We ran r2SCAN on IrYLaO₆ (P3̄1c) and found that its mean Bader charge (La) is 2.26 e, its mean Bader charge (Y) is 2.24 e, its mean Bader charge (Ir) is 2.29 e and its mean Bader charge (O) is -1.13 e. When AlIn₂Sc (P4/mmm) is calculated with r2SCAN, the plasma frequency is 5.90 eV, the rms Fermi velocity is 8.07 ×10⁵ m/s, the resistivity times mean free path is 12.6 ×10⁻¹⁶ Ω m², the lowest plasma frequency is 5.69 eV, the highest plasma frequency is 6.00 eV and the resistivity times mean free path along best axis is 12.2 ×10⁻¹⁶ Ω m². When the 121Sb nuclear gamma resonance (NGR) spectrum of Ag₅Sb (C2/m) is calculated with r2SCAN, the isomer shift against InSb (Sb) is -1.65 mm/s, the quadrupole coupling (Sb) is 1.65 mm/s, the field gradient Vzz (Sb) is -3.77 ×10²¹ V/m² and the field gradient's asymmetry (Sb) is 0.06. We ran PBEsol on a tellurium dopant on a selenium site (Te(Se)) in ordered Mg₀.₂₅Zn₀.₇₅Se (P4̄3m) (on 1 of 16 sublattice sites) and found that its substitution energy is 0.7 eV. When SrMg2Pd2 (I4/mmm) is calculated with r²SCAN, from the optical spectrum, the plasma energy of the free electrons is 5.30 eV. When InSeO₃F (P2₁/m) is calculated with r2SCAN, the volume is 15 Å³/atom. When Hg₂Ni₂Mg₃ (Cmmm) is calculated with r²SCAN+rVV10, with independent particles, the film's extinction coefficient k at 365 nm is 3.20 and the film's refractive index n at 365 nm is 1.40. When Li4Dy3BiS8 (R-3m) is calculated with r2SCAN, the electron density of states mass is 0.95 m_e, the effective density of conduction states at 300 K is 2.3e+19 per cm³, the distance to the next conduction band is 0.00 eV, the hole mass is 0.74 m_e, the hole density of states mass is 2.2 m_e and the effective density of valence states at 300 K is 8e+19 per cm³. We ran r²SCAN+rVV10 with HSE06 band edges on Si (111) on top of BaHBr (001) and found that its valence offset (film less substrate) is 1.90 eV and its conduction offset (film less substrate) is -1.06 eV. We ran r²SCAN+U on double perovskite WMnBa₂O₆ (Fm3̄m) and found that its mean on site force constant (Ba) is 100 N/m, its mean on site force constant (Mn) is 126 N/m, its mean on site force constant (W) is 592 N/m and its mean on site force constant (O) is 180 N/m. When SrPtAuIn2 (P4/nmm) is calculated with r2SCAN, the resistivity times mean free path along worst axis is 25.7 ×10⁻¹⁶ Ω m². When K3SmAs2S8 (C2/c) is calculated with r²SCAN+rVV10, the distance to the next valence band is 0.15 eV. When YMgNi (P-62m) is calculated with r2SCAN, the states at the Fermi level per eV per atom of its element (Y 4d) is 1.32 and the states at the Fermi level per eV per atom of its element (Ni 3d) is 0.45. We ran r²SCAN+rVV10 on C₁₃H₁₆N₄O₇ (P1̄) and found that its electrons per atom (filled shells, N 2p) is 3.8 and its band centre from the valence band top (filled shells, N 2p) is -4.65 eV. When beta-SnSe is calculated with r²SCAN with spin–orbit coupling (remark: The undoped crystal's own electrons and holes change the coefficient by 10 μV/K or more up to 10¹⁸ per cm³ at 600 K and up to 10¹⁹ at 900 K, and the second set's often at heavier doping and lower temperature too. Those values hang on the gap, and on giving electrons and holes the same relaxation time. r2SCAN usually makes a gap too narrow. HSE06 gives these bands a gap of 0.45 eV), the undoped Seebeck coefficient (a, 300 K) is 553 μV/K, the undoped Seebeck coefficient (a, 600 K) is 380 μV/K, the undoped Seebeck coefficient (a, 900 K) is 295 μV/K, the undoped Seebeck coefficient (b, 300 K) is -532 μV/K, the undoped Seebeck coefficient (b, 600 K) is -373 μV/K and the undoped Seebeck coefficient (b, 900 K) is -316 μV/K. When VTa₃C₂As₂ (P3m1) is calculated with r2SCAN, the interband ε2 (3 eV) is 15 and the interband ε2 (5 eV) is 12. We ran r²SCAN+U on NaMo₂O₁₃P₃ (P1̄) and found that its electron mass (at 2° from a) is 11 m_e. We ran HSE06 with r²SCAN's spin-orbit shift on the 2D heterostructure PtSeS/Mo₀.₅W₀.₅Te₂ and found that its calculated lower sheet's gap is 1.29 eV and its calculated upper sheet's gap is 2.11 eV. When Y3PdZn3Ge2 (P-62m) is calculated with r2SCAN, the colour CIELAB (L*) is 74, the colour CIELAB (a*) is 3, the colour CIELAB (b*) is -2 and the colour CIELAB (C*) is 3. We ran r²SCAN shifted to the HSE06 gap on SnCaSr (P6̄2m) and found that its calculated onset above band gap is 0.00 eV, its onset of direct absorption at 10 per μm is 1.44 eV, its direct absorption at 589 nm is 63 per μm and its efficiency of an ideal solar cell 0.5 μm thick by direct absorption is 5.3 %. We ran r2SCAN on Sr4Ir2Ga3 (C2/m) and found that its bulk modulus is 44 GPa. When CoIr₂Si (Cmcm) is calculated with r2SCAN, the log moment slope with log volume is 1.02 and the hydrostatic bulk modulus is 246 GPa. We ran r²SCAN+SOC on the Ir₃Ru (111) surface (Pm3̄m) (8.8 Å thin film) (remark: doubtful) and found that its density of states within about 0.2 eV of the Fermi level is 1.068 states/eV per atom. When Ag₂PtMg₄ (R3̄m) is calculated with r2SCAN, the formation energy is -0.4 eV/atom. We ran r²SCAN+rVV10 with HSE06 band edges on a beryllium-on-copper antisite (Be(Cu)) in BeCu₂SiTe₄ (I4̄2m) (in the growth limit that most favours this defect) and found that its formation energy with Fermi level in mid gap is 0.65 eV. We ran r2SCAN on KOs2O6 (Fd-3m) (remark: The state that began with all its spins parallel has lost its moments, and lies 57 meV per spin above this order in r2SCAN, which is far less than parallel spins do in the model. So its spins don't follow the model, and none of these values can be relied on) and found that its Curie Weiss temperature is -865 K. When Rb₄TeSSe₄ (Cm) is calculated with r²SCAN+D3(BJ), the calculated band gap is 1.2 eV. When NiRhTi₂ (P4/mmm) is calculated with HSE06, the elastic Debye temperature is 379.2 K. When the 237Np Mössbauer spectrum of KNp3O9 (P1) is calculated with r2SCAN, the mean isomer shift against NpAl2 is -51 mm/s. When acetic acid (C₂H₄O₂) (Pna2₁) is calculated with PBEsol+D3(BJ) (remark: doubtful), the hole mass (harmonic mean over directions) is 4.481 m_e. We ran r2SCAN on Al₃Ca₈ (P1̄) and found that its mean Bader charge (Ca) is 1.19 e and its mean Bader charge (Al) is -3.18 e. When SnTaY (P4/nmm) is calculated with r2SCAN, the field gradient Vzz (Y) is -3.53 ×10²¹ V/m², the field gradient's asymmetry (Y) is 0.00, the field gradient Vzz (Ta) is 9.22 ×10²¹ V/m², the field gradient's asymmetry (Ta) is 0.00, the quadrupole coupling size (Ta) is 706 MHz and the highest NQR line (Ta) is 151 MHz.